Calculated properties

Calculations on Au2SiP2 in I-42d with r2SCAN meta-GGA yield a crystallographic density Dx of 8.95 g/cc, a signed distance to the hull of all other phases (positive above) of 140 meV per atom, an atomization energy per atom of 3.72 eV/atom and a total density of states (TDOS) at EF of 0.01 per eV per atom.

With r2SCAN meta-GGA, we obtain for Ba2PtGa in Amm2 a crystallographic density Dx of 6.88 g/cc, a signed distance to the hull of all other phases (positive above) of 55 meV per atom, an atomization energy per atom of 3.83 eV/atom and a total density of states (TDOS) at EF of 0.94 per eV per atom.

Calculations on Ag3Fe(AsO4)2 in C2/m with r2SCAN+U yield a crystallographic density Dx of 6.08 g/cc and a signed distance to the hull of all other phases (positive above) of 5 meV per atom.

With r2SCAN+rVV10, we obtain for Ra2HgBi2 in Ibam a crystallographic density Dx of 8.44 g/cc, a signed distance to the hull of all other phases (positive above) of 26 meV per atom and an atomization energy per atom of 2.66 eV/atom.

Calculations on LaNi4Zn in P-6m2 with r2SCAN meta-GGA yield a crystallographic density Dx of 8.36 g/cc, an atomization energy per atom of 4.29 eV/atom and a total density of states (TDOS) at EF of 0.67 per eV per atom.

With DFT (PBEsol), we obtain for AlPSe4 in I-4 a crystallographic density Dx of 4.068 g/cc, a mean NN distance of 2.260 Å, a unit cell dimension a of 5.782 Å, a length of lattice vector c of 9.130 Å and a mean distance between the Se site and its first-shell neighbors of 2.229 Å.

With DFT (PBE), we obtain for NiAs-type PtSb a crystallographic density Dx of 12.25 g/cc, a signed distance to the hull of all other phases (positive above) of -11 meV per atom, an atomization energy per atom of 4.52 eV/atom and a total density of states (TDOS) at EF of 0.49 per eV per atom.

With r2SCAN+rVV10, we obtain for CaBiI3 in P2_1/m a crystallographic density Dx of 5.20 g/cc and an atomization energy per atom of 3.04 eV/atom.

Calculations on K2MgH4 in I4/mmm with r2SCAN meta-GGA yield a crystallographic density Dx of 1.62 g/cc and a signed distance to the hull of all other phases (positive above) of -6 meV per atom.

With r2SCAN meta-GGA, we obtain for gamma2-Mn5Al8 in R3m a crystallographic density Dx of 4.39 g/cc, a signed distance to the hull of all other phases (positive above) of 42 meV per atom, an atomization energy per atom of 3.70 eV/atom and a total density of states (TDOS) at EF of 0.39 per eV per atom.

Calculations on Sc3WC4 in Immm with r2SCAN meta-GGA yield a crystallographic density Dx of 6.39 g/cc, an atomization energy per atom of 6.77 eV/atom and a total density of states (TDOS) at EF of 0.44 per eV per atom.

Calculations on Ba2BeP2 in Pnma with r2SCAN+rVV10 yield a crystallographic density Dx of 4.26 g/cc, a signed distance to the hull of all other phases (positive above) of -5 meV per atom and an atomization energy per atom of 4.16 eV/atom.

Calculations on MnSb2Te4 in R-3m with r2SCAN+rVV10 yield a crystallographic density Dx of 6.29 g/cc, a signed distance to the hull of all other phases (positive above) of 4 meV per atom and an atomization energy per atom of 2.97 eV/atom.

Calculations on Na3TmHg2Pb2 in P4/mmm with r2SCAN meta-GGA yield a crystallographic density Dx of 8.36 g/cc, a signed distance to the hull of all other phases (positive above) of 18 meV per atom and a total density of states (TDOS) at EF of 0.40 per eV per atom.

Calculations on Sr2Fe2OS2F2 in I4/mmm with r2SCAN meta-GGA yield a crystallographic density Dx of 4.62 g/cc, a signed distance to the hull of all other phases (positive above) of 28 meV per atom and an atomization energy per atom of 4.98 eV/atom.

Calculations on TaTe4 in P4/mcc with r2SCAN meta-GGA yield a crystallographic density Dx of 7.58 g/cc, a signed distance to the hull of all other phases (positive above) of 18 meV per atom, an atomization energy per atom of 3.68 eV/atom and a total density of states (TDOS) at EF of 0.274 per eV per atom.